| Formula | Method | Remark | Elastic modulus (E) [GPa] | Mean nearest-neighbour bond distance [Å] | Formation energy per atom (E_form) [eV atom⁻¹] | P [GPa] |
|---|---|---|---|---|---|---|
| amorphous Si₃₁C₂₈N₁₅H₂₆ (at.%, 2.413 g/cc) | r2SCAN+rVV10 | a learned potential made the glass | 174.204 | 1.828 | -0.201 | -1.118 |